Calculated properties

Cu3Mn(IO3)6 (P-1) was studied in r²SCAN, where its elongation of the Wulff shape equals 1.14, its particle flatness (Wulff model) equals 1.22, its Wulff area ratio A_{hkl}/A_total for the dominant form equals 25 %, its average surface energy γ_avg of the Wulff particle equals 0.31 J m-2 and its degree of sphericity of the equilibrium crystal habit equals 0.893.
The (10-11) facet of delafossite CuRhO2 (R-3m) was studied in r²SCAN, where its E_surf equals 1.70 J m-2.
Sc4SnO8 (C2/m) was studied in GGA-PBEsol, where its volume per atom equals 12.6 Å3/atom.
Within PBEsol+DMFT, ZrFeCo4 (F-43m) (-3.6% biaxial strain in the (001) plane, other dimensions held) is found to have a long-time d-shell moment in the paramagnet (maximum over sites) of 2.410 μB and a largest equal-time local magnetic moment of any d shell of 2.663 μB.
Within LDA, Ba4SiCl4 (C2/m) (remark: doubtful: it includes the strain energy of another functional's geometry) is found to have an E_form of -2.07 eV per atom.
Within r²SCAN, Ti4SnC2Se (P-6m2) is found to have a computed electronic band gap of 0.00 eV.
Ba2ZrS4 (I4/mmm) was studied in PBE+D3, where its E_form equals -2.01 eV per atom.
Within r²SCAN, Y2Ge5 (Pmmn) is found to have an RMS Fermi velocity vF,rms of 7.61 10⁵ m/s, a plasma frequency along the a axis of 6.05 eV, a b-axis plasma energy ħω_p of 5.70 eV and a plasma frequency along the c axis of 1.59 eV.
Within r2SCAN+rVV10, K7O2I2Cl (I4/mmm) is found to have an E_hull of 22 meV per atom, a cohesive energy (E_coh) of 2.92 eV per atom, a mass density of 2.70 g/cm3 and a ΔEf with SOC of -1.555 eV per atom.
CsAgCoCl4 (P2_1/m) was studied in r2SCAN+U+rVV10, where its E_hull equals 42 meV per atom and its mass density equals 3.87 g/cm3.
Within r²SCAN, MgLa2 (I4/mmm) is found to have a volume per atom of 33.2 Å3/atom.
A randomly mixed alloy of AgGa(Te1−xSx)2 (x = 0.625) (I-42d) was studied in r2SCAN+rVV10, where its average nearest-neighbor distance d(Ag–Te) equals 2.77 Å, its average nearest-neighbor distance d(Ag–S) equals 2.57 Å, its average nearest-neighbor distance d(Ga–Te) equals 2.59 Å and its average nearest-neighbor distance d(Ga–S) equals 2.31 Å.
Rb3KSb2O5 (Cm) was studied in r²SCAN, where its principal EFG component Vzz at the K site equals 6.20 ×10²¹ V/m², its electric field gradient asymmetry η at the potassium nucleus equals 0.17, its abs(CQ) for K equals 9.04 MHz and its position of the highest-frequency peak in the potassium NQR spectrum equals 4.54 MHz.
Within r²SCAN, CaInGaSn (Pmmm) is found to have a principal EFG component Vzz at the Sn site of 14.6 ×10²¹ V/m² and an electric field gradient asymmetry η at the tin nucleus of 0.24.
Within r2SCAN+rVV10, Rh(111) on AlF3(01−12) (rhombohedral trifluoride structure) (remark: this method failed a lab check: a work of adhesion's change between two substrates) is found to have an interfacial cleavage energy of 0.470 J m-2, a work of adhesion (capped at twice the metal surface energy) of 0.468 J m-2 and an equilibrium contact angle of 146 deg.
NpSb (Fm-3m) was studied in r2SCAN+rVV10, where its mass density equals 9.48 g/cm3.
Within r²SCAN, TlCd(NO2)3 (R3) (remark: without LO-TO splitting) is found to have a top zone-centre optical mode of 1370 1/cm.
Within r2SCAN+U, YCrTaO6 (P-31c) is found to have an abs(CQ) for O of 2.22 MHz and a position of the highest-frequency peak in the oxygen NQR spectrum of 0.656 MHz.
the Pd/In2AsP (110) interface was studied in r²SCAN, where its specific interfacial energy equals -2.01 J m-2.
The (110) facet of PbYb2S4 (Pnma) (terminated by S (out of Pb2S2) over Yb (out of YbS), half a layer of S, S (out of YbS), YbS, Pb2S (out of Pb2S2) and YbS) was studied in r2SCAN+rVV10, where its vacuum work function equals 4.94 eV.
RbBrF2 (P6_3/mmc) was studied in r²SCAN, where its Rb 4p PDOS per atom integrated over occupied states equals 6.0, its barycentre of the filled part of the Rb 4p band referenced to the valence band edge Ev equals -8.35 eV, its Br 4p PDOS per atom integrated over occupied states equals 4.6, its barycentre of the filled part of the Br 4p band referenced to the valence band edge Ev equals -1.38 eV, its F 2p PDOS per atom integrated over occupied states equals 5.5 and its barycentre of the filled part of the F 2p band referenced to the valence band edge Ev equals -2.99 eV.
Within r²SCAN, Ba3YPd2O9 (P6_3/mmc) is found to have a Ba-5d N(EF) per eV per Ba atom of 0.081, an Y-4d N(EF) per eV per Y atom of 0.027, a Pd-4d N(EF) per eV per Pd atom of 1.03 and an O-2p N(EF) per eV per O atom of 0.51.
MnAsO4 (Pnc2) was studied in r2SCAN+U, where its E_hull equals 93 meV per atom and its mass density equals 5.60 g/cm3.
Within r²SCAN, EuPd3B (Pm-3m) is found to have a reflection dip wavelength λ_dip of 720 nm and a R_min at the reflectivity dip of 38 %.
A randomly mixed alloy of Sr0.333Ca2.667SiO (Pnma) was studied in HSE (remark: The cell didn't keep the structure that is given, since the atoms of one kind of site moved 0.18 Å together, so its values are those of a distorted form), where its computed Eg (with SOC) equals 0.56 eV.
Th3MnSi5 (P-62m) was studied in r²SCAN, where its mass density equals 7.97 g/cm3, its formation energy ΔEcp relative to the most competing phases equals 41 meV per atom, its cohesive energy (E_coh) equals 5.56 eV per atom and its DOS(EF) equals 0.65 per eV per atom.
Ga2AlBP4 (Amm2) (-4.5% [010] uniaxial strain) was studied in r2SCAN+D4, where its volume per atom equals 17.5 Å3/atom.
In(OH)3 (R-3) was studied in r2SCAN+rVV10, where its volume per atom equals 8.9 Å3/atom.
Rb2AlH5 (P4/mmm) was studied in r²SCAN, where its magnetic moment equals 0.00 μB/atom.
Li2TlGaTe4 (I-4) was studied in PET-OMAD-S+D3(BJ) (machine-learned potential), where its frequency of the lowest Γ-point optical mode (negative values denote imaginary frequencies) equals 31.17 1/cm.
Within r²SCAN, Pt3Sb (Cmmm) is found to have a volume-normalized absorption cross section of a small nanosphere in water (400–700 nm) of 9.6 μm²/μm³ and a volume-normalized absorption cross section of a small nanosphere in water (700–1350 nm) of 3.5 μm²/μm³.
Within r²SCAN, In2Ga5AlAs8 (P3m1) is found to have a frequency of the lowest Γ-point optical mode (negative values denote imaginary frequencies) of 27.83 1/cm, an average κL at 300 K of 16.92 W/m·K, a basal-plane (⊥ c) lattice thermal conductivity at T = 300 K of 20.19 W/m·K, a lattice thermal conductivity κL along c at 300 K of 10.37 W/m·K and an average lattice thermal conductivity of the isotopically pure crystal at 300 K of 17.13 W/m·K.